Computed values

Compound & Symmetry & Method & Remark & Result \\
\hline
La3BiO3 & Pnnm & r2SCAN & - & total spin moment 0.00 μB/formula unit \\
GdGa & Cmcm & r2SCAN & - & total spin moment 7.7 μB per formula unit \\
V3SbO6 & R3 & r2SCAN & another spin order may be lower & net magnetic moment 2.08 μB/formula unit \\
K3Bi2(PO4)3 & C2/c & r2SCAN & - & net magnetic moment 0.00 μB/formula unit \\